[r2SCAN+rVV10] AlIrBr6 [C2], at 600 K: upper cut-off frequency enclosing 50% of the integrated spectral thermal conductivity κ(ω) for 100 nm grains = 42 cm⁻¹, upper cut-off frequency enclosing 90% of the integrated spectral thermal conductivity κ(ω) for 100 nm grains = 99 cm⁻¹
[r2SCAN meta-GGA] Ba2La(CO3)3F [P21/m], at 300 K: upper cut-off frequency enclosing 50% of the integrated spectral thermal conductivity κ(ω) for 100 nm grains = 53 cm⁻¹